[r2SCAN meta-GGA] GaHfNi2 (Fm-3m): magnetic moment = 0.00 μB per formula unit
[r2SCAN meta-GGA] Fe2Sb (P4/nmm) (remark: other calculations of this phase find no net moment): magnetic moment per formula unit = 5.37 μB